{"formula": "ZrHfO4", "sg": "Pc, #7", "case": "Sc_Hf–Ta_Hf complex, modeled as an ordered alloy", "xc": "PBE0", "metastable E(-/2-) - E_VBM [eV]": 5.63}
{"formula": "rutile SnO2", "sg": "P42/mnm", "case": "N on O's site next to a vacancy of O", "xc": "r²SCAN", "remark": "N_O–v_O(+6) may not be converged; the host may rearrange around N_O–v_O(+6)", "metastable E(6+/5+) - E_VBM [eV]": -0.58}
{"formula": "cubic Y2O3", "sg": "Ia-3", "case": "Al on Y's site next to interstitial O", "xc": "PBE0", "metastable E(2+/+) - E_VBM [eV]": 1.43, "metastable E(+/0) - E_VBM [eV]": 1.38}
{"formula": "sapphire (Al2O3)", "case": "Hf_Al–N_O complex", "xc": "PBE0", "remark": "Hf_Al–N_O(+4) may not be converged", "metastable E(4+/3+) - E_VBM [eV]": 0.86}